Simulation summary

With DFT-r2SCAN, we obtain for Hf2Pd3Pt3 in Pmmm a states at the Fermi level per eV per atom of its element (Hf 5d) of 0.089, a states at the Fermi level per eV per atom of its element (Pd 4d) of 0.031 and a states at the Fermi level per eV per atom of its element (Pt 5d) of 0.022.
With DFT-r2SCAN, we obtain for the Zr$_{4}$SiC$_{2}$ (130) surface in Cmcm, orthorhombic a surface energy of 1.75 J/m².